compound, space group, method, result
Heusler MnPd₂Al, -, PET-OMat-S (machine-learned potential), conventional cell volume 235.7 Å³; number of atoms in the cell 16
Zn4Cu3, I4/mmm, optPBE-vdW, conventional cell volume (14 atoms) 190.6 Å³
Zn2TaN3, Cmc21, hybrid DFT (HSE06), conventional cell volume 304.9 Å³; number of atoms in the cell 24; volume per atom 12.70 Å³
Mo1 N6 Sc5, "C2/m, #12", PET-OMat-S (machine-learned potential), conventional cell volume (Z = 2) 266.1 Å³
Mn1 O5 Ti2, "P1̄, #2", r2SCAN+U, conventional cell volume 174.9 Å³; number of atoms in the cell 16
Tm4S3, R-3m, DFT (PBEsol), "conventional cell volume (hexagonal axes, Z = 3) 441.4 Å³"
Ge1 Se3 Sn2, "P3̄m1, #164", DFT (PBE), conventional cell volume (Z = 1) 156.1 Å³
Co6 Mo1 Nb1, "P4/mmm, #123", DFT (r2SCAN), conventional cell volume 94.58 Å³; number of formula units Z 1
N1 Sc2 Sn1 Ti1, "P4/mmm, #123", DFT (r2SCAN), conventional cell volume 83.80 Å³; number of atoms in the cell 5
Mg2 O3 Zn1, "Ama2, #40", rigid-ion Morse (force field), conventional cell volume 354.5 Å³; number of formula units Z 4
Li1 Nd1 O4 Ti1, "P4/nmm, #129", DFT (r2SCAN), conventional cell volume 167.4 Å³; number of atoms in the cell 14
Co4 Ta5 W1, "P4/mmm, #123", GAM, conventional cell volume (Z = 1) 148.1 Å³; volume per atom 14.81 Å³